{"formula": "HfTiF6", "sg": "#225", "xc": "r2SCAN", "net moment per formula unit [μB]": 0.00}
{"formula": "Na2Zn(PO4)(OH)", "sg": "P21/c", "xc": "r2SCAN+rVV10", "net moment per formula unit [μB]": 0.00}
{"formula": "Fe7PtN2", "sg": "#225", "xc": "r2SCAN", "net moment per formula unit [μB]": 19.49}
{"formula": "Cu72AuSi23", "sg": "#187", "xc": "r2SCAN", "net moment per formula unit [μB]": 0.00}
{"formula": "GaTa4Se9", "sg": "#156", "xc": "r2SCAN+D4", "net moment per formula unit [μB]": 0.00}
{"formula": "Sr2Cu2SnSe4", "sg": "#166", "xc": "r2SCAN", "net moment per formula unit [μB]": 0.00}
{"formula": "SiC", "sg": "P-3m1", "xc": "HSE06", "net moment per formula unit [μB]": 0.00}
{"formula": "BaGdO2", "sg": "R-3m", "xc": "r2SCAN", "net moment per formula unit [μB]": 0.00}
{"formula": "Cd2TeSe", "sg": "#160", "xc": "r2SCAN+rVV10", "net moment per formula unit [μB]": 0.00}
{"formula": "Zr2PbC", "sg": "P63/mmc", "xc": "PBEsol", "net moment per formula unit [μB]": 0.00}
{"formula": "RuCo7", "sg": "#47", "xc": "PBEsol", "remark": "another spin order may be lower", "net moment per formula unit [μB]": 10.84}
{"formula": "CuAl2-type Fe2B", "xc": "WC", "net moment per formula unit [μB]": 3.63}
{"formula": "Ni3Mo7O20", "sg": "#65", "xc": "r2SCAN+U", "net moment per formula unit [μB]": 2.00}